Simulation summary

- Sr3Cu2 (#148): r2SCAN states at the Fermi level 0.61 per eV per atom
- MoS2 on HfSe2: r²SCAN+rVV10 binding energy 15.73 meV/Å², spacing 3.359 Å, interface dipole -0.002 eV
- TiAl on GaAs(110): r2SCAN interface energy 0.02 J/m²
- YZr2Cu (#99): r2SCAN states at the Fermi level per eV per atom of its element (Y 4d) 1.32, states at the Fermi level per eV per atom of its element (Zr 4d) 0.90, states at the Fermi level per eV per atom of its element (Cu 3d) 0.091
- CoRhIr (P3m1): r²SCAN+SOC orbital moments (spins along c, Co) 0.098 μB
- Y3Cu2 (#65): r2SCAN net magnetic moment 0.00 μB/atom
- AgCrTe2 (#160): r²SCAN+rVV10 largest spin moment within a sphere 3.18 μB
- (110) Sc4CoCu3 surface (#123), 8.9-Å-thick slab: HISS (remark: doubtful) work function 3.62 eV
- yttrium pentaphosphide (#11): r2SCAN electron Frohlich coupling 0.213, electron polaron binding 5.9 meV, electron polaron mass 0.51 m_e, hole Frohlich coupling 0.245, hole polaron binding 6.7 meV, hole polaron mass 0.72 m_e
- LuPd (100)/BaTe2 (112) interface: r²SCAN+rVV10 shortest distance across 3.01 Å, interface dipole 0.225 eV
- KSe8 (#139): HSE06 calculated band gap 0.00 eV
- TaMoRh8 (#65): PET-OMat-S (machine-learned potential) volume 14.6 Å³/atom
- C9H7FO (#2): r²SCAN+SOC valence spin splitting 0.00 meV, valence spin splitting coefficient α 0.00 eV Å, conduction spin splitting 0.00 meV, conduction spin splitting coefficient α 0.00 eV Å
- (111) L12 MnPd3 surface (#221), 11.1-Å-thick slab: HSE06 (remark: doubtful) density of states within about 0.2 eV of the Fermi level 0.408 states/eV per atom
- Al4TiO8 (C2/m), Ga on Ti's site: r²SCAN with HSE06 band edges (remark: further charges may be stable) transition level above valence band (0/-1) 1.60 eV, transition level below conduction band (0/-1) 2.57 eV
- BaSc2As2O (P4/mmm): r2SCAN field gradient Vzz (O) -0.66 ×10²¹ V/m², field gradient's asymmetry (O) 0.00, quadrupole coupling size (O) 0.406 MHz, highest NQR line (O) 0.122 MHz
- ZnMnO(PO4) (#15), 300 K: r²SCAN+U cubic forces at classical thermal displacements percent of harmonic 14, four phonon percent of heat carrying phonons scattering 23, tunnelling percent of conductivity 26
- Sc6Ru2Bi (Immm): r2SCAN states at Fermi level with spin-orbit coupling 0.91 per eV per atom
- C16H12CdN10S2 (#2): r²SCAN+rVV10 electrons per atom (filled shells, Cd 4d) 10, band centre from the valence band top (filled shells, Cd 4d) -6.62 eV, electrons per atom (filled shells, C 2p) 2.6, band centre from the valence band top (filled shells, C 2p) -5.15 eV, electrons per atom (filled shells, N 2p) 3.5, band centre from the valence band top (filled shells, N 2p) -4.18 eV
- Ag2HgSI2 (#36): r²SCAN+rVV10 mean Bader basin volume (Ag) 24.1 Å³, mean Bader basin volume (Hg) 25.4 Å³, mean Bader basin volume (S) 25.1 Å³, mean Bader basin volume (I) 42.5 Å³
- IrTaO4 (#109): r2SCAN (remark: signs depend on the cell's orientation) electrons' part of the Pockels coefficient (r33) 0.92 pm/V, electrons' part of the Pockels coefficient (r51) 2.24 pm/V, electrons' part of the Pockels coefficient (r13) 2.27 pm/V
- RbCl (110)/Ba2OTe (001) interface, lattice match 2: r²SCAN+rVV10 work of separation 0.306 J/m², shortest distance across 3.24 Å, interface dipole -0.339 eV
- pyrochlore Nd2Pt2O7: r2SCAN bulk over shear modulus 2.27, longitudinal sound speed 5.88 km/s, transverse sound speed 3.10 km/s, mean sound speed 3.46 km/s, Debye temperature 440 K, minimum lattice thermal conductivity 1.2 W/(m K)
- La4RuGaTe2 (#166): r2SCAN formation energy -1.05 eV/atom
- Ce(H2PO2)3·H2O (P-1): r²SCAN+rVV10 shear modulus 10.5 GPa, Young's modulus 27.8 GPa, Poisson ratio 0.33, density 2.74 g/cm³, hydrostatic bulk modulus 25.8 GPa, universal anisotropy index 3.3
- Ca2Pd3Ga4 (#64): r2SCAN volume 18.3 Å³/atom
- Y2Cu4Ga3Ge (#115): r2SCAN interband ε2 (3 eV) 10, interband ε2 (5 eV) 8.7
- K2Mo3O10 (C2/c): r²SCAN+D3 formation energy -2.20 eV/atom
- La4SnBi2Se (#10): r²SCAN+rVV10 field gradient Vzz (Sn) -2.15 ×10²¹ V/m², field gradient's asymmetry (Sn) 0.19, field gradient Vzz (Se) 2.14 ×10²¹ V/m², field gradient's asymmetry (Se) 0.78
- (10-11) delta′-niobium mononitride surface (#194), top layer Nb, then N and, on the other side, top layer N, then Nb: r2SCAN mean surface energy 2.45 J/m², mean tensile surface stress averaged over directions 3.7 N/m
- HfZr2B6 (#191): r2SCAN resistivity times mean free path along worst axis 23.9 ×10⁻¹⁶ Ω m²
- EuHgPb (#186): r2SCAN net magnetic moment 2.34 μB/atom